Simulation summary

Q: What does r²SCAN give for H1 Rb1 (space group #194)?
A: The cell volume is 132.0 Å³, the number of atoms in the cell is 4 and the volume per atom is 33.01 Å³.

Q: What does vdW-DF-cx give for In1 Na2 S4 Sc1 (space group #164)?
A: The cell volume (Z = 1) is 166.6 Å³.

Q: What does r2SCAN+rVV10 give for SrPb2I6 (space group C2/m)?
A: The cell volume (18 atoms) is 780.7 Å³.

Task: estimate the HSE result for TiFeO3 (space group Amm2).
Answer: cell volume 117.6 Å³ and number of formula units Z 2

Task: estimate the GGA-PBE result for Mg7 V1 (space group #225) (remark: not the ground state).
Answer: cell volume 691.5 Å³ and number of formula units Z 4

Task: estimate the r²SCAN result for Li1 O6 Ta1 W1 (space group #102).
Answer: cell volume (Z = 2) 201.2 Å³

Q: What does r²SCAN give for Cu1 Li1 S4 Si1 Sr1 (space group #7)?
A: The cell volume (16 atoms) is 335.7 Å³ and the volume per atom is 20.98 Å³.

Task: estimate the GGA-PBE result for Pb2 Pd1 (space group #140).
Answer: cell volume (12 atoms) 290.9 Å³

Q: What does r2SCANh give for Sr24Sb8(BSeO2)(BO3)7 (space group Amm2)?
A: The cell volume is 2767 Å³, the number of formula units Z is 2 and the volume per atom is 21.62 Å³.

Q: What does r²SCAN give for Bi1 O6 Sb1 Zn2 (space group #148)?
A: The cell volume (hexagonal axes, Z = 3) is 394.7 Å³.

Q: What does r²SCAN give for cubic perovskite BaRuO3 (space group Pm-3m) (remark: doubtful)?
A: The cell volume is 65.03 Å³, the number of atoms in the cell is 5 and the volume per atom is 13.01 Å³.

Task: estimate the PW91 result for Cd1 O2 Zn1 (space group #123).
Answer: cell volume (4 atoms) 48.15 Å³

Task: estimate the LDA result for Ba1 Ca2 Sn4 Sr1 Zn4 (space group #12) (remark: doubtful: it relaxed to a cell whose proportions differ from the given one's by over 8%).
Answer: cell volume (24 atoms) 589.4 Å³

Q: What does r²SCAN give for C19 Sc12 V8 (space group #166)?
A: The cell volume (hexagonal axes, 117 atoms) is 1327 Å³.

Task: estimate the r²SCAN result for As4 Ga1 In5 P2 (space group #99).
Answer: cell volume 260.5 Å³, number of atoms in the cell 12 and volume per atom 21.71 Å³

Q: What does SevenNet-0 (machine-learned potential) give for Al2 Cu1 Hf2 Ni3 (space group #156)?
A: The cell volume (8 atoms) is 117.8 Å³ and the volume per atom is 14.72 Å³.

Q: What does r²SCAN give for Fe1 Ga2 Ti6 (space group #189)?
A: The cell volume (Z = 1) is 142.5 Å³.

Q: What does GGA-PBEsol give for Al4 Cu2 Mo1 Nb1 (space group #5) (remark: doubtful: it relaxed to a cell whose proportions differ from the given one's by over 8%)?
A: The cell volume is 692.4 Å³ and the number of atoms in the cell is 48.

Q: What does HSE give for Si2 Ta1 (space group #63)?
A: The cell volume is 178.4 Å³ and the number of atoms in the cell is 12.

Q: What does r²SCAN give for B5 La1 Mg1 O10 (space group #14)?
A: The cell volume is 635.8 Å³ and the number of atoms in the cell is 68.

Q: What does r2SCAN+rVV10 give for In3 S5 Tl1 (space group #12)?
A: The cell volume (36 atoms) is 853.2 Å³.

Q: What does r²SCAN give for Au2 Li1 Sn2 Ti1 (space group #122)?
A: The cell volume (Z = 4) is 504.0 Å³ and the volume per atom is 21.00 Å³.

Task: estimate the GGA-PBEsol result for Pd1 Pt1 Si4 V6 (space group #6).
Answer: cell volume (Z = 1) 157.9 Å³

Task: estimate the MACE-MPA-0 (machine-learned potential) result for B2 Ga2 Lu1 Y3 (space group #8).
Answer: cell volume 321.5 Å³, number of formula units Z 2 and volume per atom 20.10 Å³